First-principles data

- Zn2Ti3O8 (P4332, #212), F_O defect, site 24e at 0.11 0.14 0.39, in the growth that favours it most: r²SCAN with HSE06 band edges (remark: further charges may be stable) E_f(q = +1, EF = E_VBM) -3.30 eV, E_f(q = 0, EF = E_VBM) 0.56 eV
- Ba3SiO5 (I4/mcm, #140), P_Si defect, in the growth that favours it most: r²SCAN with HSE06 band edges (remark: further charges may be stable) E_f(q = +1, EF = E_VBM) -2.99 eV
- ZnBe2Se3 (Cc, #9), Se_Zn defect, in the growth that favours it most: r²SCAN with HSE06 band edges E_f(q = +2, EF = E_VBM) 1.23 eV, E_f(q = +1, EF = E_VBM) 1.46 eV, E_f(q = 0, EF = E_VBM) 2.30 eV, E_f(q = -1, EF = E_VBM) 4.35 eV, E_f(q = -2, EF = E_VBM) 6.51 eV
- AgCuCdSiTe4 (I-4), In on Cd's site, in the growth that favours it most: r²SCAN+rVV10 with HSE06 band edges E_f(q = +1, EF = E_VBM) 0.11 eV, E_f(q = 0, EF = E_VBM) 1.11 eV, E_f(q = -1, EF = E_VBM) 2.22 eV
- fergusonite LaNbO4, v_O defect, site 8f at 0.15 0.29 0.66, in the growth that favours it most: r²SCAN with HSE06 band edges (remark: further charges may be stable) E_f(q = +2, EF = E_VBM) -5.53 eV, E_f(q = +1, EF = E_VBM) -1.88 eV, E_f(q = 0, EF = E_VBM) 1.98 eV
- wurtzite BP, Si_B defect, in the growth that favours it most: r²SCAN with HSE06 band edges E_f(q = +1, EF = E_VBM) 0.80 eV, E_f(q = 0, EF = E_VBM) 2.45 eV
- luzonite-type InGa3As4, v_In defect, in the growth that favours it most: r²SCAN+rVV10 with HSE06 band edges (remark: further charges may be stable) E_f(q = +1, EF = E_VBM) 2.79 eV, E_f(q = 0, EF = E_VBM) 3.14 eV, E_f(q = -1, EF = E_VBM) 3.28 eV, E_f(q = -2, EF = E_VBM) 3.71 eV, E_f(q = -3, EF = E_VBM) 4.33 eV
- inverse spinel Zn2SnO4 (Imma, #74), Co_Sn defect, in the growth that favours it most: r²SCAN with HSE06 band edges E_f(q = +1, EF = E_VBM) 0.41 eV, E_f(q = 0, EF = E_VBM) 1.12 eV, E_f(q = -1, EF = E_VBM) 2.79 eV, E_f(q = -2, EF = E_VBM) 5.90 eV
- Al4SiO8 (C2/m, #12), N_O defect, site 4i at 0.36 0 0.54, in the growth that favours it most: r²SCAN with HSE06 band edges E_f(q = +2, EF = E_VBM) 2.38 eV, E_f(q = 0, EF = E_VBM) 3.02 eV, E_f(q = -1, EF = E_VBM) 5.07 eV
- Hg2P2Se6 (C2/c, #15), O_Se defect, site 8f at 0.21 0.11 0.16, in the growth that favours it most: r²SCAN+rVV10 with HSE06 band edges E_f(q = +2, EF = E_VBM) 0.71 eV, E_f(q = 0, EF = E_VBM) 0.70 eV, E_f(q = -1, EF = E_VBM) 2.67 eV, E_f(q = -2, EF = E_VBM) 4.17 eV
- Mg2(BO3)F (Pnma, #62), v_F defect, in the growth that favours it most: r²SCAN with HSE06 band edges (remark: further charges may be stable) E_f(q = +1, EF = E_VBM) -2.08 eV, E_f(q = 0, EF = E_VBM) 2.14 eV, E_f(q = -1, EF = E_VBM) 7.34 eV
- Mg2ZnSeS2 (Cmc21, #36), Se_S defect, in the growth that favours it most: r²SCAN with HSE06 band edges E_f(q = 0, EF = E_VBM) -0.04 eV, E_f(q = -1, EF = E_VBM) 4.66 eV
- ZrO2 (Pca21), Fe on Zr's site, in the growth that favours it most: r²SCAN with HSE06 band edges E_f(q = -3, EF = E_VBM) 12.16 eV, E_f(q = -4, EF = E_VBM) 17.42 eV
- CaZn3O4 (Cm, #8), Zn_Ca defect, in the growth that favours it most: r²SCAN with HSE06 band edges (remark: Its formation energy is below zero at every Fermi level, so either the crystal takes up this defect in bulk, or a competing phase that would limit it isn't listed) E_f(q = 0, EF = E_VBM) -1.00 eV
- Cu2HfTe2S (C2/m, #12), F_Te defect, site 4i at 0.07 0 0.79, in the growth that favours it most: r²SCAN with HSE06 band edges E_f(q = +1, EF = E_VBM) 1.54 eV, E_f(q = 0, EF = E_VBM) 1.92 eV, E_f(q = -1, EF = E_VBM) 2.96 eV
- Mg2Ti3O8 (P63mc, #186), O_i defect, in the growth that favours it most: r²SCAN with HSE06 band edges (remark: further charges may be stable) E_f(q = -2, EF = E_VBM) 8.02 eV